DFT results

compound & space group & theory & remark & result \\
\hline
In$_4$CuLi & #97 & MACE-MPA-0 (machine-learned potential) & - & volume of the conventional unit cell (12 atoms) 252.8 Å³ \\
LuRbO$_2$ & #194 & DFT (PBEsol) & - & cell volume V 127.2 Å³; number of formula units Z 2; volume per atom 15.91 Å³ \\
NiMo$_4$Ge$_3$ & #140 & DFT (r2SCAN) & - & volume of the unit cell (32 atoms) 460.2 Å³; volume per atom 14.38 Å³ \\
ordered LuAl$_{0.5}$Ga$_{0.5}$N$_2$ & #12 & DFT (PBEsol) & - & volume of the conventional unit cell (16 atoms) 175.7 Å³ \\
ZnTiLaGe$_2$ & #119 & PET-OMat-S (machine-learned potential) & - & unit-cell volume 205.1 Å³; number of formula units Z 2; volume per atom 20.51 Å³ \\
ordered TiPtAuIn$_{0.5}$Al$_{0.5}$ & #115 & MACE-MPA-0 (machine-learned potential) & - & cell volume (8 atoms) 134.8 Å³ \\
Sn2TeS6 & P-31m & r2SCAN+D3(BJ) & - & cell volume V (9 atoms) 213.5 Å³ \\
Cu$_3$BiO$_6$ & #65 & DFT (r2SCAN) & - & unit cell volume 223.8 Å³; number of formula units Z 2 \\
GaSb$_3$S$_6$ & #11 & r2SCAN+rVV10 & - & conventional cell volume (Z = 2) 511.2 Å³; volume per atom 25.56 Å³ \\
AlNi$_8$ & #139 & HISS & doubtful & volume of the unit cell (18 atoms) 206.1 Å³ \\
stannite ZnCu$_2$GeSe$_4$ & #121 & DFT (LDA) & - & conventional cell volume (16 atoms) 335.1 Å³; volume per atom 20.95 Å³ \\
SnZrBr6 & R-3 & AM05 & - & unit cell volume (hexagonal axes, 24 atoms) 799.2 Å³ \\
LiMnZrS4 & Imma & DFT (PBEsol) & - & unit cell volume 533.5 Å³; number of atoms in the cell 28; volume per atom 19.05 Å³ \\
Mo$_2$N & #166 & r2SCAN+D3(BJ) & - & volume of the conventional unit cell (hexagonal axes) 106.9 Å³; number of atoms in the cell 9 \\
PdZn$_{15}$Te$_{15}$ & #31 & r2SCANh & - & volume of the unit cell 1736 Å³; number of formula units Z 2; volume per atom 28.00 Å³ \\
Pt3B & P-31m & DFT (r2SCAN) & - & unit cell volume 108.6 Å³; number of atoms in the cell 8 \\
Ga$_2$AlIn$_3$As$_3$Sb$_3$ & #157 & DFT (r2SCAN) & - & conventional cell volume (Z = 1) 345.1 Å³ \\
Y$_4$N$_2$Te$_3$ & #58 & DFT (r2SCAN) & - & unit cell volume (18 atoms) 468.2 Å³ \\
MoV$_7$Sr$_{16}$O$_{32}$ & #2 & r2SCAN+U & - & volume of the conventional unit cell (Z = 1) 748.2 Å³; volume per atom 13.36 Å³ \\
Sn$_2$Se$_3$Te & #156 & vdW-DF-cx & - & conventional cell volume 162.0 Å³; number of formula units Z 1 \\
TiTe & P-6m2 & DFT (PBEsol) & - & volume of the conventional unit cell 40.81 Å³; number of atoms in the cell 2; volume per atom 20.41 Å³ \\
LuGaO$_3$ & #160 & rev-vdW-DF2 & - & unit cell volume (hexagonal axes) 194.6 Å³; number of atoms in the cell 15 \\
WGeSi & #107 & DFT (PBE) & - & cell volume V (6 atoms) 87.31 Å³ \\
SnPt$_2$SrGe & #129 & DFT (r2SCAN) & - & cell volume V (Z = 2) 212.4 Å³; volume per atom 21.24 Å³ \\
VGeAs & #107 & DFT (PBEsol) & - & unit-cell volume 86.43 Å³; number of atoms in the cell 6; volume per atom 14.40 Å³ \\
Cr$_2$OTeBr$_2$ & #25 & rev-vdW-DF2 & - & volume of the conventional unit cell 144.2 Å³; number of atoms in the cell 6 \\
GaZnLi$_2$ & #216 & r2SCAN+rVV10 & - & cell volume 225.1 Å³; number of formula units Z 4 \\
Rh$_3$Ca$_2$P & #213 & DFT (r2SCAN) & - & conventional cell volume 398.9 Å³; number of formula units Z 4 \\
ZrSe$_3$ & #11 & r2SCAN+rVV10 & - & unit cell volume (Z = 2) 192.6 Å³ \\
rock-salt AgBr & Fm-3m & DFT (r2SCAN) & - & unit cell volume (Z = 4) 194.6 Å³ \\
GaNb$_8$ & #69 & DFT (r2SCAN) & - & conventional cell volume 638.3 Å³; number of formula units Z 4 \\
AuRb$_2$H$_5$ & #107 & PET-OMAD-S (machine-learned potential) & - & volume of the conventional unit cell 308.4 Å³; number of formula units Z 2 \\